DFT results

Ta₃Al₃C in Fd3̄m / DFT-r2SCAN / average Ta vibrational frequency ω_av 136 1/cm / average Al vibrational frequency ω_av 319 1/cm / average C vibrational frequency ω_av 602 1/cm
Pd5InP in P4/mmm / DFT-r2SCAN / average Pd vibrational frequency ω_av 139 1/cm / average In vibrational frequency ω_av 126 1/cm / average P vibrational frequency ω_av 283 1/cm
Cu₂MgO₄ in R3m / DFT-r2SCAN / first moment of the normalized phonon density of states 362 1/cm / first-moment Debye temperature 694 K / largest gap in the vibrational density of states (VDOS) 39 1/cm / energy of zero-point lattice vibrations 67.3 meV atom⁻¹ / c_V(298 K) 0.621 J/g·K
G-phase Nb₆Co₁₆Si₇ / DFT-r2SCAN / average Nb vibrational frequency ω_av 162 1/cm / average Co vibrational frequency ω_av 239 1/cm / average Si vibrational frequency ω_av 353 1/cm
Sr₂Pd₂Al in Fdd2 / DFT-r2SCAN / average Sr vibrational frequency ω_av 102 1/cm / average Pd vibrational frequency ω_av 93 1/cm / average Al vibrational frequency ω_av 226 1/cm
BaGd₂S₄ in Pnma / r²SCAN+rVV10 / average Ba vibrational frequency ω_av 92 1/cm / average Gd vibrational frequency ω_av 108 1/cm / average S vibrational frequency ω_av 219 1/cm
K2Ti(IO3)6 in R-3 / DFT-r2SCAN / average K vibrational frequency ω_av 112 1/cm / average Ti vibrational frequency ω_av 301 1/cm / average I vibrational frequency ω_av 192 1/cm / average O vibrational frequency ω_av 406 1/cm
Ca₃Mn₂O₇ in Cmc2₁ / r²SCAN+U / average Ca vibrational frequency ω_av 217 1/cm / average Mn vibrational frequency ω_av 337 1/cm / average O vibrational frequency ω_av 421 1/cm